amorphous Ge28S56Se16 by r2SCAN+rVV10 (remark: a learned potential made the glass) => mass density ρm 2.88 g/cm3